First-principles data

When Ta6NbPt (Amm2, No. 38) is calculated with r²SCAN, the niobium electric field gradient (Vzz) is 1.19 ×10²¹ V/m², the abs(CQ) for Nb is 9.21 MHz and the highest-frequency Nb NQR line is 1.49 MHz.
When Mn2NiCuN (P4/mmm, No. 123) is calculated with r²SCAN, the manganese electric field gradient (Vzz) is -8.50 ×10²¹ V/m², the quadrupole asymmetry parameter for manganese is 0.19, the abs(CQ) for Mn is 67.8 MHz, the highest-frequency Mn NQR line is 20.2 MHz, the copper electric field gradient (Vzz) is -0.63 ×10²¹ V/m² and the quadrupole asymmetry parameter for copper is 0.00.
We ran r2SCAN+rVV10 on CsTlPbS2 (C2/m, No. 12) and found that its lead electric field gradient (Vzz) is -25.5 ×10²¹ V/m² and its quadrupole asymmetry parameter for lead is 0.33.
When Fr2NaEuBr6 (Fm-3m, No. 225) is calculated with r2SCAN+rVV10, the bromine electric field gradient (Vzz) is 8.65 ×10²¹ V/m², the quadrupole asymmetry parameter for bromine is 0.24, the abs(CQ) for Br is 64.6 MHz and the highest-frequency Br NQR line is 32.6 MHz.
When (NH4)2Mg3(SO4)3(OH)2·2H2O (Cmc21, No. 36) is calculated with r2SCAN+rVV10, the nitrogen electric field gradient (Vzz) is -0.57 ×10²¹ V/m², the quadrupole asymmetry parameter for nitrogen is 0.91, the abs(CQ) for N is 0.280 MHz and the highest-frequency N NQR line is 0.274 MHz.
We ran r²SCAN on W2NiB2 (Immm, No. 71) and found that its tungsten electric field gradient (Vzz) is 5.43 ×10²¹ V/m², its quadrupole asymmetry parameter for tungsten is 0.88, its nickel electric field gradient (Vzz) is 3.20 ×10²¹ V/m², its quadrupole asymmetry parameter for nickel is 0.75, its abs(CQ) for Ni is 12.5 MHz and its highest-frequency Ni NQR line is 6.84 MHz.
When Hf2Pt2CuZn (Ibam) is calculated with r²SCAN, the copper electric field gradient (Vzz) is -2.06 ×10²¹ V/m² and the quadrupole asymmetry parameter for copper is 0.56.
When Ra3Mg2Sb4 (C2/m) is calculated with r2SCAN+rVV10, the magnesium electric field gradient (Vzz) is 0.52 ×10²¹ V/m², the quadrupole asymmetry parameter for magnesium is 0.76, the abs(CQ) for Mg is 2.51 MHz and the highest-frequency Mg NQR line is 0.690 MHz.
When CaGaSi (P-6m2, No. 187) is calculated with r²SCAN, the calcium electric field gradient (Vzz) is 0.82 ×10²¹ V/m², the quadrupole asymmetry parameter for calcium is 0.00, the abs(CQ) for Ca is 0.809 MHz, the highest-frequency Ca NQR line is 0.173 MHz, the gallium electric field gradient (Vzz) is 1.73 ×10²¹ V/m² and the quadrupole asymmetry parameter for gallium is 0.00.
We ran r²SCAN on NbV2Mo2 (R-3m, No. 166) and found that its niobium electric field gradient (Vzz) is -1.34 ×10²¹ V/m², its quadrupole asymmetry parameter for niobium is 0.00, its abs(CQ) for Nb is 10.4 MHz, its highest-frequency Nb NQR line is 1.73 MHz, its vanadium electric field gradient (Vzz) is 0.67 ×10²¹ V/m² and its quadrupole asymmetry parameter for vanadium is 0.00.
We ran r²SCAN on Ca2LaAu2 (Pmmn, No. 59) and found that its lanthanum electric field gradient (Vzz) is 3.68 ×10²¹ V/m², its quadrupole asymmetry parameter for lanthanum is 0.81, its abs(CQ) for La is 18.3 MHz and its highest-frequency La NQR line is 3.65 MHz.
We ran r2SCAN+rVV10 on WOCl4 (I4, No. 79) and found that its chlorine electric field gradient (Vzz) is 11.9 ×10²¹ V/m², its quadrupole asymmetry parameter for chlorine is 0.11, its abs(CQ) for Cl is 23.5 MHz and its highest-frequency Cl NQR line is 11.8 MHz.
We ran r²SCAN on BaLa2MgCo (P4/mmm, No. 123) and found that its barium electric field gradient (Vzz) is 5.01 ×10²¹ V/m², its quadrupole asymmetry parameter for barium is 0.00, its abs(CQ) for Ba is 28.6 MHz, its highest-frequency Ba NQR line is 14.3 MHz, its lanthanum electric field gradient (Vzz) is 5.09 ×10²¹ V/m² and its quadrupole asymmetry parameter for lanthanum is 0.34.
When Nb4ZnC2S (P-6m2, No. 187) is calculated with r²SCAN, the zinc electric field gradient (Vzz) is -8.52 ×10²¹ V/m², the quadrupole asymmetry parameter for zinc is 0.00, the abs(CQ) for Zn is 25.1 MHz, the highest-frequency Zn NQR line is 7.54 MHz, the carbon electric field gradient (Vzz) is 0.33 ×10²¹ V/m² and the quadrupole asymmetry parameter for carbon is 0.00.
When CaAu11Al (C2/m, No. 12) is calculated with r²SCAN, the calcium electric field gradient (Vzz) is -0.46 ×10²¹ V/m², the quadrupole asymmetry parameter for calcium is 0.63, the abs(CQ) for Ca is 0.450 MHz, the highest-frequency Ca NQR line is 0.092 MHz, the aluminum electric field gradient (Vzz) is -2.46 ×10²¹ V/m² and the quadrupole asymmetry parameter for aluminum is 0.40.
We ran r²SCAN on Mg9AgIn2 (P4/mmm, No. 123) and found that its silver electric field gradient (Vzz) is 0.27 ×10²¹ V/m², its quadrupole asymmetry parameter for silver is 0.00, its indium electric field gradient (Vzz) is 1.29 ×10²¹ V/m², its quadrupole asymmetry parameter for indium is 0.00, its abs(CQ) for In is 24.0 MHz and its highest-frequency In NQR line is 4.00 MHz.
When AgAsSeS (Pm, No. 6) is calculated with r²SCAN, the selenium electric field gradient (Vzz) is -28.8 ×10²¹ V/m², the quadrupole asymmetry parameter for selenium is 0.24, the sulfur electric field gradient (Vzz) is 13.8 ×10²¹ V/m², the quadrupole asymmetry parameter for sulfur is 0.09, the abs(CQ) for S is 23.2 MHz and the highest-frequency S NQR line is 11.6 MHz.
We ran r2SCAN+rVV10 on Li2AgAuI4 (I-42m, No. 121) and found that its iodine electric field gradient (Vzz) is 19.1 ×10²¹ V/m², its quadrupole asymmetry parameter for iodine is 0.67, its abs(CQ) for I is 317 MHz and its highest-frequency I NQR line is 88.6 MHz.
We ran r2SCAN+rVV10 on C13H13N5O (P-1, No. 2) and found that its oxygen electric field gradient (Vzz) is 17.2 ×10²¹ V/m², its quadrupole asymmetry parameter for oxygen is 0.67, its abs(CQ) for O is 10.7 MHz and its highest-frequency O NQR line is 2.98 MHz.
When Na2TlGaSe4 (I-42m, No. 121) is calculated with r2SCAN+rVV10, the gallium electric field gradient (Vzz) is -0.74 ×10²¹ V/m², the quadrupole asymmetry parameter for gallium is 0.00, the abs(CQ) for Ga is 3.04 MHz, the highest-frequency Ga NQR line is 1.52 MHz, the selenium electric field gradient (Vzz) is -25.0 ×10²¹ V/m² and the quadrupole asymmetry parameter for selenium is 0.53.
We ran r2SCAN+rVV10 on SrMgIn2I6 (R3, No. 146) and found that its strontium electric field gradient (Vzz) is 1.28 ×10²¹ V/m², its quadrupole asymmetry parameter for strontium is 0.00, its abs(CQ) for Sr is 9.46 MHz, its highest-frequency Sr NQR line is 1.58 MHz, its magnesium electric field gradient (Vzz) is 0.07 ×10²¹ V/m² and its quadrupole asymmetry parameter for magnesium is 0.00.
When Ca3MgSn12 (P4/mmm) is calculated with r²SCAN, the magnesium electric field gradient (Vzz) is -0.10 ×10²¹ V/m², the quadrupole asymmetry parameter for magnesium is 0.00, the abs(CQ) for Mg is 0.468 MHz and the highest-frequency Mg NQR line is 0.141 MHz.
When C12H8FeN2 (P21/m, No. 11) is calculated with r2SCAN+rVV10, the nitrogen electric field gradient (Vzz) is -7.94 ×10²¹ V/m², the quadrupole asymmetry parameter for nitrogen is 0.29, the abs(CQ) for N is 3.92 MHz, the highest-frequency N NQR line is 3.23 MHz, the iron electric field gradient (Vzz) is 10.3 ×10²¹ V/m² and the quadrupole asymmetry parameter for iron is 0.09.
We ran r²SCAN on Ce3Ag4Sn4 (Immm, No. 71) and found that its silver electric field gradient (Vzz) is -2.99 ×10²¹ V/m² and its quadrupole asymmetry parameter for silver is 0.53.
We ran r²SCAN on Zr6IrSn2 (P-62m) and found that its tin electric field gradient (Vzz) is 16.2 ×10²¹ V/m² and its quadrupole asymmetry parameter for tin is 0.00.
When Ca2MgIr2Sn3 (Cm) is calculated with r²SCAN, the magnesium electric field gradient (Vzz) is 1.89 ×10²¹ V/m², the quadrupole asymmetry parameter for magnesium is 0.26, the abs(CQ) for Mg is 9.10 MHz and the highest-frequency Mg NQR line is 2.69 MHz.
We ran r²SCAN on Co2SnP (Pmmn) and found that its phosphorus electric field gradient (Vzz) is 3.34 ×10²¹ V/m² and its quadrupole asymmetry parameter for phosphorus is 0.05.
We ran r2SCAN+rVV10 on NH4InCl4 (I41/a) and found that its nitrogen electric field gradient (Vzz) is 0.07 ×10²¹ V/m², its quadrupole asymmetry parameter for nitrogen is 0.00, its abs(CQ) for N is 0.035 MHz, its highest-frequency N NQR line is 0.026 MHz, its hydrogen electric field gradient (Vzz) is 3.05 ×10²¹ V/m² and its quadrupole asymmetry parameter for hydrogen is 0.01.
We ran r²SCAN on NiCrTiS4 (Imma, No. 74) and found that its nickel electric field gradient (Vzz) is 9.26 ×10²¹ V/m², its quadrupole asymmetry parameter for nickel is 0.83, its abs(CQ) for Ni is 36.3 MHz, its highest-frequency Ni NQR line is 20.1 MHz, its chromium electric field gradient (Vzz) is 1.12 ×10²¹ V/m² and its quadrupole asymmetry parameter for chromium is 0.80.
We ran r²SCAN on LiPu4Tl5 (P4/mmm, No. 123) and found that its lithium electric field gradient (Vzz) is 0.02 ×10²¹ V/m².
When Rb2LiCoH6 (P-3m1, No. 164) is calculated with r²SCAN, the rubidium electric field gradient (Vzz) is 5.12 ×10²¹ V/m², the quadrupole asymmetry parameter for rubidium is 0.00, the abs(CQ) for Rb is 16.5 MHz, the highest-frequency Rb NQR line is 8.26 MHz, the lithium electric field gradient (Vzz) is -0.34 ×10²¹ V/m² and the quadrupole asymmetry parameter for lithium is 0.00.
We ran r²SCAN on CaZn(AsO4)F (C2/c, No. 15) and found that its calcium electric field gradient (Vzz) is 5.16 ×10²¹ V/m², its quadrupole asymmetry parameter for calcium is 0.28, its abs(CQ) for Ca is 5.09 MHz, its highest-frequency Ca NQR line is 1.08 MHz, its zinc electric field gradient (Vzz) is 2.57 ×10²¹ V/m² and its quadrupole asymmetry parameter for zinc is 0.82.